Computed values

r²SCAN gives NiZn2Al6 (P-62m) a distance to the convex hull of 52 meV per atom, a cohesive energy (E_coh) of 3.37 eV per atom, a total density of states (TDOS) at E_F of 0.25 per eV per atom, a bare electronic specific heat coefficient γ of 5.40 mJ/(mol K²) and a ρ_calc of 4.32 g/cm3.
r²SCAN+rVV10 predicts that rhombohedral CrS8Ti3 (R-3m) has a distance to the convex hull of 56 meV per atom, a cohesive energy (E_coh) of 4.90 eV per atom, a total density of states (TDOS) at E_F of 0.32 per eV per atom, a bare electronic specific heat coefficient γ of 9.0 mJ/(mol K²) and a ρ_calc of 3.23 g/cm3.
r²SCAN predicts that monoclinic CdK6Pb8 (C2/m) has a distance to the convex hull of 0.0 meV per atom, a cohesive energy (E_coh) of 2.23 eV per atom, a total density of states (TDOS) at E_F of 0.05 per eV per atom, a bare electronic specific heat coefficient γ of 1.6 mJ/(mol K²), a ρ_calc of 5.84 g/cm3 and an E_form (SOC) of -0.344 eV per atom.
r²SCAN predicts that orthorhombic Ag5Ga4Mg2 (Immm) has a distance to the convex hull of 82 meV per atom, a cohesive energy (E_coh) of 2.66 eV per atom, a total density of states (TDOS) at E_F of 0.28 per eV per atom, a bare electronic specific heat coefficient γ of 7.3 mJ/(mol K²) and a ρ_calc of 7.00 g/cm3.
r²SCAN, harmonic, at constant volume gives tetragonal Mn4N5Zn (I4/m) a lattice specific heat at 298 K in the harmonic approximation (r2SCAN) of 202 J/(mol K).
r²SCAN+rVV10 predicts that monoclinic Ba2GeTe5 (Cm) has a heat capacity at 50 K and constant volume of 123.2 J/(mol K), a heat capacity at 100 K and constant volume of 168.8 J/(mol K), a heat capacity at 200 K and constant volume of 190.4 J/(mol K), a heat capacity at 298 K and constant volume of 195.2 J/(mol K), a heat capacity at 600 K and constant volume of 198.4 J/(mol K) and a heat capacity at 1000 K and constant volume of 199.2 J/(mol K).
r²SCAN gives tetragonal CeMg2Si2 (P4/mmm) a distance to the convex hull of 0.0 meV per atom, a cohesive energy (E_coh) of 3.83 eV per atom, a total density of states (TDOS) at E_F of 0.51 per eV per atom, a bare electronic specific heat coefficient γ of 6.05 mJ/(mol K²) and a ρ_calc of 3.89 g/cm3.
PBEsol+DMFT predicts that rhombohedral RuTa2W4 (R-3m) has a Sommerfeld coefficient γ of 10.409 mJ/(mol K²).
r²SCAN predicts that trigonal Cu3O4P (P-3m1) has a heat capacity at 50 K and constant volume of 50.4 J/(mol K), a heat capacity at 100 K and constant volume of 87.2 J/(mol K), a heat capacity at 200 K and constant volume of 127.2 J/(mol K), a heat capacity at 298 K and constant volume of 150.4 J/(mol K), a heat capacity at 600 K and constant volume of 180.8 J/(mol K) and a heat capacity at 1000 K and constant volume of 192.0 J/(mol K).
r²SCAN gives Mg4In15Sn (P4/mmm) a cohesive energy (E_coh) of 2.34 eV per atom, a total density of states (TDOS) at E_F of 0.36 per eV per atom, a bare electronic specific heat coefficient γ of 17.0 mJ/(mol K²), a ρ_calc of 6.49 g/cm3 and an E_form (SOC) of -0.040 eV per atom.
r²SCAN predicts that tetragonal Hf2Pt2Zr (P4/mbm) has a distance to the convex hull of 62 meV per atom, a cohesive energy (E_coh) of 6.89 eV per atom, a total density of states (TDOS) at E_F of 0.88 per eV per atom, a bare electronic specific heat coefficient γ of 10.40 mJ/(mol K²), a ρ_calc of 14.25 g/cm3 and an E_form (SOC) of -0.934 eV per atom.
r²SCAN gives cubic ordered VW0.5Mo0.5 (Fm-3m) a distance to the convex hull of 10 meV per atom, a cohesive energy (E_coh) of 5.84 eV per atom, a total density of states (TDOS) at E_F of 0.72 per eV per atom, a bare electronic specific heat coefficient γ of 3.40 mJ/(mol K²), a ρ_calc of 11.04 g/cm3 and an E_form (SOC) of -0.095 eV per atom.
r²SCAN gives Cu2CoSn3S8 (R-3m) a distance to the convex hull of 2 meV per atom, a cohesive energy (E_coh) of 3.76 eV per atom, a total density of states (TDOS) at E_F of 0.24 per eV per atom, a bare electronic specific heat coefficient γ of 8.0 mJ/(mol K²), a ρ_calc of 4.88 g/cm3 and an E_form (SOC) of -0.476 eV per atom.
r²SCAN+rVV10 gives monoclinic In2Se6U3 (C2/m) a distance to the convex hull of 95 meV per atom, a cohesive energy (E_coh) of 4.80 eV per atom, a total density of states (TDOS) at E_F of 0.44 per eV per atom, a bare electronic specific heat coefficient γ of 11.4 mJ/(mol K²), a ρ_calc of 6.86 g/cm3 and an E_form (SOC) of -1.188 eV per atom.
r²SCAN predicts that orthorhombic Sn7Y3 (Cmmm) has a distance to the convex hull of 37 meV per atom, a cohesive energy (E_coh) of 4.06 eV per atom, a total density of states (TDOS) at E_F of 0.33 per eV per atom, a bare electronic specific heat coefficient γ of 7.8 mJ/(mol K²), a ρ_calc of 6.97 g/cm3 and an E_form (SOC) of -0.540 eV per atom.
r²SCAN predicts that orthorhombic C2FeLu (Amm2) has a distance to the convex hull of 48 meV per atom, a cohesive energy (E_coh) of 6.32 eV per atom, a total density of states (TDOS) at E_F of 0.41 per eV per atom, a bare electronic specific heat coefficient γ of 3.92 mJ/(mol K²) and a ρ_calc of 9.16 g/cm3.
r²SCAN predicts that Sc6Fe2Ge (Immm) has a distance to the convex hull of 98 meV per atom, a cohesive energy (E_coh) of 4.38 eV per atom, a total density of states (TDOS) at E_F of 0.72 per eV per atom, a bare electronic specific heat coefficient γ of 15.30 mJ/(mol K²) and a ρ_calc of 4.20 g/cm3.
r²SCAN predicts that monoclinic Co2La3Mg2 (C2/m) has a distance to the convex hull of 118 meV per atom, a cohesive energy (E_coh) of 3.51 eV per atom, a total density of states (TDOS) at E_F of 0.76 per eV per atom, a bare electronic specific heat coefficient γ of 12.60 mJ/(mol K²) and a ρ_calc of 5.11 g/cm3.
r²SCAN predicts that Hf2VB2 (P4/mbm) has a distance to the convex hull of 15 meV per atom, a cohesive energy (E_coh) of 6.63 eV per atom, a total density of states (TDOS) at E_F of 0.32 per eV per atom, a bare electronic specific heat coefficient γ of 3.80 mJ/(mol K²), a ρ_calc of 10.78 g/cm3 and an E_form (SOC) of -0.680 eV per atom.
r²SCAN+rVV10 gives rhombohedral Sb4Se3 (R-3m) a heat capacity at 50 K and constant volume of 91.0 J/(mol K), a heat capacity at 100 K and constant volume of 142.8 J/(mol K), a heat capacity at 200 K and constant volume of 165.2 J/(mol K), a heat capacity at 298 K and constant volume of 170.1 J/(mol K), a heat capacity at 600 K and constant volume of 173.6 J/(mol K) and a heat capacity at 1000 K and constant volume of 174.3 J/(mol K).
r²SCAN gives Mg2ZnO3 (P-3m1) a heat capacity at 50 K and constant volume of 7.8 J/(mol K), a heat capacity at 100 K and constant volume of 35.4 J/(mol K), a heat capacity at 200 K and constant volume of 89.4 J/(mol K), a heat capacity at 298 K and constant volume of 115.8 J/(mol K), a heat capacity at 600 K and constant volume of 139.8 J/(mol K) and a heat capacity at 1000 K and constant volume of 145.8 J/(mol K).
PBEsol+DMFT gives ScTiRu (P-62m) a Sommerfeld coefficient γ of 9.279 mJ/(mol K²).
r²SCAN gives chalcopyrite AgAlSe2 a directionally averaged linear coefficient of thermal expansion (CTE) at 300 K of 5.700 ppm/K, a Grüneisen constant γ at 300 K of 0.651, a heat capacity C_p at 300 K of 92.68 J/(mol K) and an entropy at 298.15 K of 151.12 J/(mol K).
r²SCAN+U+rVV10 gives LiMn5I12 (C2/m) a distance to the convex hull of 21 meV per atom, a total density of states (TDOS) at E_F of 0.44 per eV per atom, a bare electronic specific heat coefficient γ of 18.5 mJ/(mol K²), a ρ_calc of 4.98 g/cm3 and an E_form (SOC) of -0.825 eV per atom.
r²SCAN, quasi-harmonic to first order, at constant pressure, with the electrons' part, if any gives Nb5Ge3B (P63/mcm) a r2SCAN-calculated heat capacity Cp at 300 K of 206.1 J/(mol K).
r²SCAN predicts that hexagonal IrNi2Sc3Sn3 (P-62m) has a distance to the convex hull of 41 meV per atom, a cohesive energy (E_coh) of 4.95 eV per atom, a total density of states (TDOS) at E_F of 0.41 per eV per atom, a bare electronic specific heat coefficient γ of 8.73 mJ/(mol K²), a ρ_calc of 8.10 g/cm3 and an E_form (SOC) of -0.693 eV per atom.
r²SCAN gives Ba2SrRhO6 (C2/m) a heat capacity at 50 K and constant volume of 60 J/(mol K), a heat capacity at 100 K and constant volume of 115 J/(mol K), a heat capacity at 200 K and constant volume of 178 J/(mol K), a heat capacity at 298 K and constant volume of 208 J/(mol K), a heat capacity at 600 K and constant volume of 237 J/(mol K) and a heat capacity at 1000 K and constant volume of 245 J/(mol K).
r²SCAN predicts that orthorhombic O5SrTi2 (Cmcm) has a phonon entropy S_ph(50 K) of 12.0 J/(mol K), a phonon entropy S_ph(100 K) of 39.2 J/(mol K), a phonon entropy S_ph(200 K) of 102.4 J/(mol K), a phonon entropy S_ph(298 K) of 157.6 J/(mol K), a phonon entropy S_ph(600 K) of 277.6 J/(mol K) and a phonon entropy S_ph(1000 K) of 375.2 J/(mol K).
In experiments on MnSe (Fm-3m), the heat capacity is 51.04 J/(mol K) (α (B1), 298 K). r²SCAN, quasi-harmonic to first order, at constant pressure, with the electrons' part, if any gives rock salt MnSe a r2SCAN-calculated heat capacity Cp at 300 K of 49.6 J/(mol K).
r²SCAN predicts that Co2PdPt3 (P4/mmm) has a distance to the convex hull of 1 meV per atom, a cohesive energy (E_coh) of 5.23 eV per atom, a total density of states (TDOS) at E_F of 0.77 per eV per atom, a bare electronic specific heat coefficient γ of 10.98 mJ/(mol K²), a ρ_calc of 16.1 g/cm3 and an E_form (SOC) of -0.123 eV per atom.
r²SCAN predicts that orthorhombic PtSc2Y (Immm) has a distance to the convex hull of 102 meV per atom, a cohesive energy (E_coh) of 5.15 eV per atom, a total density of states (TDOS) at E_F of 1.07 per eV per atom, a bare electronic specific heat coefficient γ of 10.04 mJ/(mol K²), a ρ_calc of 6.72 g/cm3 and an E_form (SOC) of -0.682 eV per atom.
PBEsol+DMFT predicts that cubic Mn4TaTi (F-43m) has a Sommerfeld coefficient γ of 39.474 mJ/(mol K²).